Calculated properties

We ran HSE06 hybrid DFT on LaIBr2 (space group #63) and found that its theoretical E_g is 3.14 eV.

When damiaoite (PtIn2) (+2.25% uniaxial strain along [110]) is calculated with DFT (PBEsol) (remark: without LO-TO splitting), the highest-frequency Γ mode without LO–TO splitting is 142 cm⁻¹.

We ran r²SCAN+rVV10 on Y2CoSe2F4 (space group #10) and found that its maximum local magnetic moment is 2.30 Bohr magnetons, its saturation magnetization is 0.00 T and its energetic preference for ferromagnetism over the lowest-lying alternative ordering is -89 meV per magnetic atom.

When As replacing Se (AsSe) in Sb8Se9S3 (space group #2) is calculated with the study of a defect (r²SCAN+rVV10, against HSE06's band edges), the defect formation energy E_f (E_F at midgap, most favorable chemical potentials) is 0.60 eV.

We ran r2SCAN meta-GGA on the (001) surface plane of MgPd5As (space group #123) (terminated by 2 Pd, with MgPd beneath) and found that its vacuum work function is 4.95 eV.

We ran HSE06 hybrid DFT on TaMoO4 (space group #65) and found that its ε_inf is 5.76, its index of refraction (n) is 2.40, its n_max − n_min is 0.368, its sub-bandgap reflectance is 0.170 and its clamped-ion polarisability is 10.5 Å³ per formula unit.

We ran r2SCAN meta-GGA on Li2RhH4 (space group #139) and found that its 4d-projected local density of states at the Fermi level per eV per rhodium atom is 0.22 and its 1s-projected local density of states at the Fermi level per eV per hydrogen atom is 0.029.

We ran r2SCAN meta-GGA on Y2Cd3Pb3 (space group #47) and found that its imaginary part of the dielectric constant due to interband transitions at 0.5 eV is 110, its imaginary part of the dielectric constant due to interband transitions at 0.75 eV is 64, its imaginary part of the dielectric constant due to interband transitions at 1 eV is 40, its imaginary part of the dielectric constant due to interband transitions at 1.25 eV is 33, its imaginary part of the dielectric constant due to interband transitions at 1.5 eV is 25 and its imaginary part of the dielectric constant due to interband transitions at 2 eV is 18.

When Ca2Au2Sb (space group #71) is calculated with r²SCAN+rVV10, the ε_1 at 633 nm is 3.4 and the imaginary permittivity ε″ at 633 nm is 18.

When a complex of B replacing Ga and interstitial Ga (B_Ga–Ga_i) in gallium nitride (GaN) is calculated with r2SCAN meta-GGA (remark: B_Ga–Ga_i(+3) has rearranged away from the named sites), the complex binding energy for (B_Ga–Ga_i)³⁺ formed from B_Ga⁰ + Ga_i³⁺ (energy cost of separating the pair) is 3.17 eV.

When the (114) surface plane of Sc3Zn5 (space group #139) (Sc2Zn3-terminated, with ScZn2 beneath) is calculated with r2SCAN meta-GGA, the vacuum work function is 4.01 eV.

We ran r2SCAN meta-GGA on TaV2C (space group #63) and found that its C11 is 506 GPa, its C12 is 169 GPa, its C13 is 162 GPa, its C22 is 423 GPa, its C23 is 190 GPa and its C33 is 465 GPa.

We ran r2SCAN meta-GGA on Ba12PtAu6 (space group R-3) and found that its 5d-projected local density of states at the Fermi level per eV per barium atom is 0.90, its 5d-projected local density of states at the Fermi level per eV per platinum atom is 0.042 and its 5d-projected local density of states at the Fermi level per eV per gold atom is 0.025.

We ran r²SCAN+rVV10 on La2Au2Bi (space group #127) and found that its electric field gradient (EFG) V_zz at lanthanum nuclei is 5.02 ×10²¹ V/m², its magnitude of C_Q(La) is 25.0 MHz, its highest zero-field quadrupole resonance frequency of the La nuclei is 5.34 MHz, its electric field gradient (EFG) V_zz at bismuth nuclei is -58.5 ×10²¹ V/m² and its electric field gradient asymmetry η at the bismuth nucleus is 0.00.

We ran DFT (PBEsol) on PuCo2 (space group Fd-3m) (remark: doubtful) and found that its net magnetic moment μ is 1.09 μ_B/atom.

When MoCo2Pt (space group #119) is calculated with r2SCAN meta-GGA, the imaginary part of the dielectric constant due to interband transitions at 3 eV is 32 and the imaginary part of the dielectric constant due to interband transitions at 5 eV is 7.3.

When PbHg3S2Se2 (space group Pmm2) (Amm2 order) is calculated with DFT (PBEsol), the configurational energy (Fmm2 ordering taken as zero) is 9.560 meV atom⁻¹ and the m_h* (harmonic average over directions) is 1.866 m_e.

We ran r²SCAN+U shifted to the HSE06 gap on LiCr2SbO6 (space group #146) and found that its lowest photon energy with direct absorption coefficient α_dir ≥ 1 μm⁻¹ is 4.27 eV, its theoretical energy difference ΔE (absorption onset minus band gap) is 0.13 eV, its lowest photon energy with direct absorption coefficient α_dir ≥ 10 μm⁻¹ is 4.52 eV, its direct contribution to the absorption coefficient at 589 nm is 0.00 per μm and its maximum theoretical PV efficiency for a 0.5-micrometer-thick absorber (direct absorption only) is 0.0 %.

When Te substituting for S (site 1 of 4) in SbS2 (space group C2/m) (12.5% Te) is calculated with rVV10, the theoretical widest gap in the density of states around E_F is 0.797 eV and the theoretical energy of the lowest unoccupied state relative to the highest occupied state is 0.797 eV.

When LaRuC2 (space group Amm2) is calculated with r2SCAN meta-GGA, the density of states at the Fermi level is 0.36 per eV per atom.

When Cs2Na2CeS4 (space group #12) is calculated with r²SCAN+rVV10, the electron effective mass m_e* along the b direction is 25 m_e.

We ran r²SCAN+rVV10 on C10H6O2N2F6 (space group #2) and found that its theoretical minimum direct band gap is 3.39 eV.

We ran r²SCAN + SOC on valence-band holes in Sr3Si2P4 (space group #15) (remark: The undoped crystal's own electrons and holes change the coefficient by 10 μV/K or more up to 10¹⁸ per cm³ at 900 K, and the second set's often at heavier doping and lower temperature too. Those values hang on the gap, and on giving electrons and holes the same relaxation time. r2SCAN usually makes a gap too narrow. HSE06 gives these bands a gap of 1.56 eV) and found that its Seebeck coefficient at 300 K and a carrier concentration of 1e+18 cm⁻³ is 609 μV K⁻¹, its Seebeck coefficient at 300 K and a carrier concentration of 1e+19 cm⁻³ is 411 μV K⁻¹, its Seebeck coefficient at 300 K and a carrier concentration of 1e+20 cm⁻³ is 217 μV K⁻¹ and its Seebeck coefficient at 300 K and a carrier concentration of 1e+21 cm⁻³ is 52 μV K⁻¹.

We ran r²SCAN+rVV10 on CsPdPaSe3 (space group #11) and found that its spin polarization of the current is -7 %.